Computed values

We ran r2SCAN meta-GGA on Mg5Ga4Ge in P4/mmm, no. 123 and found that its ρλ product along the least favorable axis is 10.9 ×10⁻¹⁶ Ω m².